Calculated properties

When Cu7Hg6 (space group I-43m) is calculated with r²SCAN, the modulus of rigidity is 12.6 GPa and the Young's modulus is 35.8 GPa. We ran GW (G0W0@r2SCAN) on CsK2F3 (space group P-3m1) and found that its theoretical E_g is 9.32 eV. When rhombohedral Ba2NF(10-14) on an α-Nd2S3(100) substrate is calculated with r2SCAN+rVV10, the work of interfacial separation is 1.12 J m⁻², the d_min (film–substrate) is 2.23 Å and the interface dipole potential is -2.65 eV. We ran r²SCAN on K4Sc14S21(0 0 1) surface (space group Cm) and found that its surface energy σ is 0.36 J m⁻². When YCo3Ni2 (space group P6/mmm) is calculated with r²SCAN, the plasma frequency is 4.26 eV, the r.m.s. Fermi speed is 3.25 ×10⁵ m/s, the ρ_0λ product is 11.5 ×10⁻¹⁶ Ω m², the ħω_p,min is 4.15 eV, the plasma frequency along the direction where it is highest is 4.47 eV and the best-axis ρλ is 11.3 ×10⁻¹⁶ Ω m². When SrTa2O6 (space group C2/m) is calculated with HSE, the theoretical E_g is 5.83 eV. Measurements on SrTa2O6 (phase not stated) find a band gap of 4.4 eV (powder). When C15H10O2 (space group P-1) is calculated with rVV10 (remark: doubtful), the m_e* is 3.36 m₀. We ran GGA-PBEsol on Zr5NiZn4 (space group P4/mmm) and found that its E_f is -0.30 eV atom⁻¹. We ran r²SCAN on Sr3Ca2Al5Sn (space group P-6m2) and found that its Sr 4d contribution to N(E_F) in states per eV per Sr atom is 0.39, its Ca 3d contribution to N(E_F) in states per eV per Ca atom is 0.19, its Al 3p contribution to N(E_F) in states per eV per Al atom is 0.34, its Sn 5s contribution to N(E_F) in states per eV per Sn atom is 0.010 and its Sn 5p contribution to N(E_F) in states per eV per Sn atom is 0.45. We ran r²SCAN on Fe2Pt (space group P6_3/mmc) and found that its Fe 3d contribution to N(E_F) in states per eV per Fe atom is 0.50 and its Pt 5d contribution to N(E_F) in states per eV per Pt atom is 0.27. We ran r2SCAN+rVV10 on BaAgBi (space group P6_3/mmc) and found that its F_vib(50 K) is 12 meV per atom, its F_vib(100 K) is 3 meV per atom, its F_vib(200 K) is -33 meV per atom, its F_vib(298 K) is -81 meV per atom, its F_vib(600 K) is -271 meV per atom and its F_vib(1000 K) is -585 meV per atom. When MgH2F6 (space group C2/c) is calculated with r²SCAN, the E above hull is 16 meV per atom, the atomisation energy per atom is 3.30 eV atom⁻¹ and the theoretical density is 2.46 g/cm³. When Mg5Zn2O7(0 1 0) surface (space group C2/m) is calculated with r²SCAN, the surface energy σ is 1.02 J m⁻². We ran HSE06 + SOC on Cu2O (space group Imma) and found that its S (undoped, τ ∝ 1/DOS, 600 K) is -637 uV/K and its S (undoped, τ ∝ 1/DOS, 900 K) is -412 uV/K. We ran HSE on C14H13ClN2PdS (space group P-1) and found that its theoretical minimum direct band gap is 2.31 eV and its bandgap calculated with spin–orbit coupling (SOC) is 2.31 eV. When NiAlP (space group F-43m) is calculated with HSE (remark: doubtful: it includes the strain energy of another functional's geometry), the E_f is -0.61 eV atom⁻¹. We ran r2SCAN shifted to the HSE06 gap on Rb2Mg2O3 (space group P2_1/c) and found that its refractive index at 589 nm normal to the bc plane is 1.71, its refractive index along the c axis at 589 nm is 1.73 and its refractive index n_b at 589 nm is 1.74. When BaAg2VSe3S (space group P1) is calculated with r2SCAN+rVV10, the principal EFG component V_zz at the Ba site is -3.39 ×10²¹ V/m², the quadrupole asymmetry parameter for barium is 0.77, the unsigned quadrupole coupling constant (QCC) of Ba is 19.3 MHz, the highest pure quadrupole resonance frequency of barium is 10.6 MHz, the principal EFG component V_zz at the V site is -3.36 ×10²¹ V/m² and the quadrupole asymmetry parameter for vanadium is 0.22. We ran PET-MAD-S 1.6+D3(BJ) (machine-learned potential) on NaClF2 (space group P63/mmc) and found that its volume per atom is 16.6 Å3/atom. When Be2PN3 (space group Cmc21) is calculated with vdW-DF3-opt2, the volume per atom is 7.9 Å3/atom. We ran r²SCAN on V3Co20B6 (space group Fm-3m) and found that its phonon cutoff frequency is 594 cm-1, its average phonon frequency ⟨ω⟩ is 288 cm-1, its Θ_D from the first moment of the phonon DOS is 553 K, its largest phonon band gap is 129 cm-1, its phonon zero-point energy E_ZP is 53.6 meV per atom and its constant-volume specific heat (Cv, 298 K) is 0.434 J/g·K. When Nb14RuIr (space group Cmmm) is calculated with r²SCAN, the ε_2 at 3 eV excluding the intraband (Drude) term is 17 and the ε_2 at 5 eV excluding the intraband (Drude) term is 18. We ran r2SCAN+rVV10 on C4H4Li2O6 (space group C2) and found that its energy separation between the two highest valence bands is 0.02 eV. We ran r²SCAN on SrCuGaGe2 (space group I-4m2) and found that its volume per atom is 19.8 Å3/atom.